DFT results

## P-3m1 Ta2C(0001) on F-43m ErAuSn(110)
r2SCAN+rVV10 results
shortest interatomic distance across the interface: 2.79 Å
interface dipole Δ: 1.04 eV

## Hf3Ge4 (space group Cmcm, no. 63)
DFT (PBEsol) results
calculated bandgap: 0.0 eV

## Nb(110) on LaOBr(001) (matlockite structure)
r2SCAN+rVV10 results
interfacial distance: 2.30 Å

## Cd3ZnS3Te (space group Cm, no. 8), (010) face, film thickness 10.3 Å
DFT (PBEsol) results
surface electron affinity: 4.1 eV

## In2AlMoO6 (space group R3, no. 146)
r2SCAN+U results
magnetization M: 0.0 Bohr magnetons per atom

## L12 CrPt3, +0.75% (110) biaxial strain
v2-sregTM results
calculated bandgap: 0.0 eV

## CaBeAsH (space group P3m1, no. 156)
DFT (PBEsol) results
elastic-constant Debye temperature TD: 528.7 K

## Sr3PbTe4 (space group Pmmm, no. 47)
DFT (PBEsol) results
remark: doubtful
hole effective mass mh* harmonically averaged over directions: 0.200 m₀

## Nb5Ir4Ga (space group P4/mmm, no. 123)
r2SCAN meta-GGA results
Nb 4d PDOS at EF (states/eV/Nb atom): 0.97
Ir 5d PDOS at EF (states/eV/Ir atom): 0.42
Ga 4s PDOS at EF (states/eV/Ga atom): 0.040
Ga 4p PDOS at EF (states/eV/Ga atom): 0.21

## Ag3SF (space group R3, no. 146)
r2SCAN shifted to the HSE06 gap results
n(0): 2.43
electronic dielectric constant: 5.92
real part of the complex refractive index at 589 nm: 2.67
double refraction at long wavelengths: 0.025
birefringence Δn at 589 nm: 0.128
direct-transition absorption onset at α = 1 × 10⁴ cm⁻¹: 1.68 eV

## C4H7O2N (space group P21, no. 4)
r2SCAN+rVV10 results
conduction-band effective mass: 1.80 m₀

## scandium(III) selenide (Sc2Se3) (space group P21/m, no. 11)
r2SCAN+rVV10 results
E_hull: 40 meV atom⁻¹
energy of cohesion: 5.24 eV atom⁻¹
ρ: 4.47 g/cc
observed: Sc2Se3 (Fddd): cohesive energy = 4.91 eV per atom (heats of formation); Sc2Se3 (Sc2S3 type, orthorhombic, Fddd): density = 4.55 g/cm³ (298 K)

## CuInMo2O8 (space group C2/c, no. 15), free holes
r2SCAN + spin-orbit coupling results
remark: The undoped crystal's own electrons and holes change the coefficient by 10 μV/K or more up to 10¹⁹ per cm³ at 600 K and up to 10²⁰ at 900 K, and the second set's often at heavier doping and lower temperature too. Those values, of which some even have their sign reversed, hang on the gap, and on giving electrons and holes the same relaxation time. r2SCAN usually makes a gap too narrow. HSE06 gives these bands a gap of 1.18 eV
maximum power factor per unit relaxation time (PF/τ) at room temperature: 10 ×10¹⁰ W/(m K² s)
maximum power factor per unit relaxation time (PF/τ) at 600 K: 15 ×10¹⁰ W/(m K² s)
maximum power factor per unit relaxation time (PF/τ) at 900 K: 16 ×10¹⁰ W/(m K² s)

## Zr2PdSb3 (space group P-4m2, no. 115), neutral Pd vacancy defect (Vac_Pd), pure-element reservoirs, 24-atom supercell
PET-OMAD-S (machine-learned potential) results
formation energy: 1.1 eV

## magnesia (MgO) (space group P63/mmc, no. 194), 600 K
r2SCAN meta-GGA results
κ_lat (a axis): 12 W/(m·K)
lattice thermal conductivity along the b axis: 12 W/(m·K)
κL along c: 8.3 W/(m·K)

## BaSr3Bi2O (space group I4mm, no. 107)
r2SCAN and r2SCAN+rVV10 results
remark: signs depend on the cell's orientation
Pockels coefficient r13: -3.05 pm/V
Pockels coefficient r33: 2.45 pm/V
Pockels coefficient r51: -2.31 pm/V

## BaIn6 (space group Cmmm, no. 65)
r2SCAN meta-GGA results
magnetization M: 0.0 Bohr magnetons per atom

## Ca3Zn3BiAs2H3 (space group R3, no. 146), constrained to the Ca3Zn3BiSb2H3 lattice
r2SCAN meta-GGA results
remark: doubtful
low-frequency dielectric constant: 28

## Sr4Mg3Ag (space group P4/mmm, no. 123)
r2SCAN meta-GGA results
modulus of rigidity (G): 11.7 GPa
Young's modulus: 30.0 GPa
Poisson's ratio ν: 0.28
ρ: 3.16 g/cc
bulk modulus −V(∂P/∂V): 22.6 GPa
universal elastic anisotropy index: 0.96

## Cu(BF4)F (space group P4/n, no. 85)
r2SCAN meta-GGA results
energy separation to the next valence band of the same spin: 0.00 eV

## SnIrSe (space group P21/c, no. 14)
r2SCAN meta-GGA results
dNN(Ir–Se): 2.46 Å
dNN(Sn–Ir): 2.65 Å

## FeWCl6 (space group P-31m, no. 162)
r2SCAN+U+rVV10 results
compression modulus: 16 GPa

## FeCoRhGa (space group F-43m, no. 216)
r2SCAN meta-GGA results
Fe 3d PDOS per atom integrated over occupied states: 6.5
barycentre of the filled part of the Fe 3d band referenced to the Fermi energy: -3.67 eV
Co 3d PDOS per atom integrated over occupied states: 7.8
barycentre of the filled part of the Co 3d band referenced to the Fermi energy: -2.31 eV
Rh 4d PDOS per atom integrated over occupied states: 8.4
barycentre of the filled part of the Rh 4d band referenced to the Fermi energy: -3.23 eV

## C16H14K2N6O5 (space group C2, no. 5), free holes
HSE06 + spin-orbit coupling results
remark: The holes are so heavy that they may hop rather than move in bands, which the calculation assumes
maximum power factor per unit relaxation time (PF/τ) at room temperature: 4.8 ×10¹⁰ W/(m K² s)
maximum power factor per unit relaxation time (PF/τ) at 600 K: 7.5 ×10¹⁰ W/(m K² s)
maximum power factor per unit relaxation time (PF/τ) at 900 K: 8.4 ×10¹⁰ W/(m K² s)